DFT results

Task: estimate the DFT-r2SCAN result for Pd$_2$In$_3$ (P$\bar{3}$m1) ((0001)-plane biaxial strain: -2.4%, cell clamped out of plane) (remark: doubtful: the k-mesh, or the interpolation on it, may be too coarse).
Answer: shortest In–neighbor distance in the first coordination shell 2.700 Å